Computed values

| Formula | Symmetry | Method | Result |
|---|---|---|---|
| antifluorite Li2Te | #225 | vdW-DF | unit cell volume (Z = 4) 294.7 Å³ |
| LiSr2AgP2 | Pmmn | r2SCAN | cell volume V 273.4 Å³; number of formula units Z 2 |
| PtS2 | R-3m | r2SCAN+rVV10 | unit-cell volume (hexagonal axes, Z = 3) 199.5 Å³ |
| chalcopyrite CuAlSe2 | - | r2SCAN | conventional cell volume (Z = 4) 345.8 Å³; volume per atom 21.61 Å³ |
| Cs2BaSrCl6 | P4/m | HSE06 | unit cell volume (10 atoms) 383.6 Å³ |
| Nb2FeRu5B2 (niobium iron ruthenium boride) | #127 | r2SCAN | unit cell volume 254.0 Å³; number of formula units Z 2 |
| Ag-Co-Al compound AgCoAl | #107 | PBEsol | unit cell volume (6 atoms) 80.38 Å³ |
| SrEu3O4 (strontium europium oxide) | #221 | PBE | volume of the unit cell (Z = 1) 132.4 Å³ |